Computed values

* cubic inverse Heusler GaRhMn<sub>2</sub>: DFT (r2SCAN) net moment 0.67 μB/formula unit
* CoCs<sub>2</sub>O<sub>3</sub> (space group No. 64): DFT (r2SCAN) net moment 0.00 μB/formula unit